DD-r2SCANH run on magnesium metasilicate in R32 finished: calculated E_gap = 9.27 eV; vs measured: MgSiO3 (enstatite, Pbca): band gap 8.8 eV (300 K, normal-incidence specular reflectance)
LDA run on C₈H₈BrNSe₂ in P2₁ finished: calculated E_gap = 1.31 eV
HSE06 run on terbium calcium oxyborate in Cm (remark: 4f levels left out) finished: calculated E_gap = 6.21 eV
HSE06 run on Cs₄AtCl₃ in Cmmm finished: calculated E_gap = 4.70 eV